Computed values

We ran PBEsol on Li2Ag2TiS4 [C222] and found that its cell volume V is 410.3 Å³ and its number of formula units Z is 2. We ran PET-MAD-S 1.6 (machine-learned potential) on cubic BSb (boron antimonide) [F-43m, cubic] and found that its cell volume V (Z = 4) is 144.4 Å³. We ran r2SCAN+rVV10 on LaFeI5Br [P1] and found that its cell volume V (Z = 1) is 314.6 Å³. When tetragonal Sn₄Se₄Br [I4/m, tetragonal] is calculated with r2SCAN+rVV10, the cell volume V is 517.5 Å³ and the number of atoms in the cell is 18.